Crystal  Space group  System  Theory  Remark  Result
Ag2CdSnTeS2Se  Cm  +2.4% uniaxial strain along [010], other dimensions held  GGA-PBEsol  -  ΔE vs. the undeformed cell 3.157 meV atom⁻¹; applied uniaxial stress (σ > 0 for tension) 1.664 GPa
HgZn3Se2Te2  P3m1  +3% uniaxial strain along [11-20]  SevenNet-0+D3(BJ) (machine-learned potential)  -  ΔE vs. the undeformed cell 2.365 meV atom⁻¹; applied uniaxial stress (σ > 0 for tension) 0.945 GPa
InGa3P4  P3m1  -3.6% biaxial strain in the (10-10) plane, other dimensions held  PET-OMat-S (machine-learned potential)  -  ΔE vs. the undeformed cell 33.66 meV atom⁻¹; mean in-plane stress (negative in compression) -7.254 GPa
Rh3Zn  Imm2  +0.75% biaxial strain in the (100) plane  PET-MAD-S 1.6 (machine-learned potential)  -  ΔE vs. the undeformed cell 1.907 meV atom⁻¹; mean in-plane stress (negative in compression) 2.947 GPa
ZrPt2S6  C2/m  -1.5% uniaxial strain along [010]  r2SCAN+D3(BJ)  -  ΔE vs. the undeformed cell 2.420 meV atom⁻¹; applied uniaxial stress (σ > 0 for tension) -2.544 GPa
Cd4Hg2S4TeSe  P1  +4.5% biaxial strain in the (001) plane, other dimensions held  MACE-MPA-0 (machine-learned potential)  -  ΔE vs. the undeformed cell 31.72 meV atom⁻¹; mean in-plane stress (negative in compression) 3.569 GPa
FeTi2S4  F-43m  -1.5% biaxial strain in the (111) plane  PET-OMat-S (machine-learned potential)  -  ΔE vs. the undeformed cell 2.865 meV atom⁻¹; mean in-plane stress (negative in compression) -1.857 GPa
Mn3GaVSe8  R3m  -1% biaxial strain in the (0001) plane  MACE-MPA-0 (machine-learned potential)  -  ΔE vs. the undeformed cell 1.226 meV atom⁻¹; mean in-plane stress (negative in compression) -0.935 GPa
TeO2  Fdd2  +2% uniaxial strain along [010], other dimensions held  SOGGA  doubtful: it relaxed to a cell whose proportions differ from the given one's by over 8%  ΔE vs. the undeformed cell 2.401 meV atom⁻¹; applied uniaxial stress (σ > 0 for tension) 2.816 GPa
In3Al2P3Sb2  R3m  +1.5% shear strain between [11-20] and [0001]  r²SCAN  -  ΔE vs. the undeformed cell 0.517 meV atom⁻¹; shear stress τ 0.409 GPa
Ge3As2Sb  C2/m  +3% biaxial strain in the (001) plane  optPBE-vdW  -  ΔE vs. the undeformed cell 11.00 meV atom⁻¹; mean in-plane stress (negative in compression) 2.092 GPa
Zr4HfTaMo2C8  C2/m  +2% biaxial strain in the (001) plane  PET-OMat-S (machine-learned potential)  -  ΔE vs. the undeformed cell 14.41 meV atom⁻¹; mean in-plane stress (negative in compression) 9.546 GPa
beta-cristobalite SiO2  I-42d  +2.4% biaxial strain in the (100) plane  BKS (force field)  doubtful  ΔE vs. the undeformed cell 16.66 meV atom⁻¹; mean in-plane stress (negative in compression) 6.562 GPa
In2Al2P3Sb  R3m  -3% biaxial strain in the (11-20) plane  MACE-MPA-0 (machine-learned potential)  -  ΔE vs. the undeformed cell 17.22 meV atom⁻¹; mean in-plane stress (negative in compression) -3.661 GPa
strontium carbonate  R3m  -0.75% biaxial strain in the (11-20) plane  GGA-PBEsol  -  ΔE vs. the undeformed cell 0.644 meV atom⁻¹; mean in-plane stress (negative in compression) -0.885 GPa
ordered In0.5Ga0.5Sb  P-4m2  +1.8% shear strain between [110] and [001]  PET-MAD-S 1.6 (machine-learned potential)  -  ΔE vs. the undeformed cell 0.988 meV atom⁻¹; shear stress τ 0.560 GPa
tin dioxide  I4/m  +1.12% shear strain between [100] and [001]  r²SCAN  -  ΔE vs. the undeformed cell 0.390 meV atom⁻¹; shear stress τ 0.716 GPa
Sc5HfN6  C2/m  -1.5% uniaxial strain along [100]  PET-OMAD-S (machine-learned potential)  -  ΔE vs. the undeformed cell 3.154 meV atom⁻¹; applied uniaxial stress (σ > 0 for tension) -6.115 GPa
TaTi3C2Ge2  Pmm2  +0.8% uniaxial strain along [001]  GGA-PBEsol  -  ΔE vs. the undeformed cell 0.620 meV atom⁻¹; applied uniaxial stress (σ > 0 for tension) 1.920 GPa
ordered In0.5Al0.5P  P3m1  +3% biaxial strain in the (0001) plane  GFN1-xTB (tight binding)  -  ΔE vs. the undeformed cell 17.22 meV atom⁻¹; mean in-plane stress (negative in compression) 3.710 GPa
ZnAl4As4S  R3m  +0.8% biaxial strain in the (0001) plane  AM05  -  ΔE vs. the undeformed cell 1.288 meV atom⁻¹; mean in-plane stress (negative in compression) 1.192 GPa
Al6N2P3As  P3m1  -1% biaxial strain in the (0001) plane  PET-OMat-S (machine-learned potential)  -  ΔE vs. the undeformed cell 1.875 meV atom⁻¹; mean in-plane stress (negative in compression) -1.713 GPa
AlB4N5  I-4  +4.5% biaxial strain in the (001) plane  GGA-PBEsol  -  ΔE vs. the undeformed cell 50.45 meV atom⁻¹; mean in-plane stress (negative in compression) 25.57 GPa
ordered CdSe0.6Te0.4  Imm2  -0.8% biaxial strain in the (010) plane  r²SCAN  -  ΔE vs. the undeformed cell 0.882 meV atom⁻¹; mean in-plane stress (negative in compression) -0.568 GPa
Ga3AlAs2Sb2  R3m  -2% uniaxial strain along [1-100]  Hartree-Fock  -  ΔE vs. the undeformed cell 4.710 meV atom⁻¹; applied uniaxial stress (σ > 0 for tension) -2.709 GPa
Cd2HgZn3S6  P3m1  +2% biaxial strain in the (10-10) plane  PET-MAD-S 1.6+D3(BJ) (machine-learned potential)  -  ΔE vs. the undeformed cell 5.550 meV atom⁻¹; mean in-plane stress (negative in compression) 2.011 GPa
ordered HgSe0.8Te0.2  R3m  +2.4% uniaxial strain along [0001], other dimensions held  Stillinger-Weber (force field)  -  ΔE vs. the undeformed cell 4.014 meV atom⁻¹; applied uniaxial stress (σ > 0 for tension) 1.818 GPa
ordered Mg0.5Cd0.5Te  P-4m2  +2.4% biaxial strain in the (001) plane  PET-OMAD-S+D3(BJ) (machine-learned potential)  -  ΔE vs. the undeformed cell 3.604 meV atom⁻¹; mean in-plane stress (negative in compression) 0.764 GPa
Cs2MnF5  P4/mmm  +1% biaxial strain in the (001) plane  PET-OMat-S (machine-learned potential)  not the ground state  ΔE vs. the undeformed cell 0.462 meV atom⁻¹; mean in-plane stress (negative in compression) 0.319 GPa
ilmenite-type zinc metatitanate  R-3  +2.25% uniaxial strain along [0001], other dimensions held  GGA-PBEsol  -  ΔE vs. the undeformed cell 4.077 meV atom⁻¹; applied uniaxial stress (σ > 0 for tension) 5.599 GPa
KPtO6I  P312  -0.75% biaxial strain in the (11-20) plane  SCAN+rVV10  -  ΔE vs. the undeformed cell 0.726 meV atom⁻¹; mean in-plane stress (negative in compression) -0.816 GPa
C8H8N18O8  P-1  +2% biaxial strain in the (001) plane, other dimensions held  r2SCAN+D3(BJ)  -  ΔE vs. the undeformed cell 1.063 meV atom⁻¹; mean in-plane stress (negative in compression) 0.844 GPa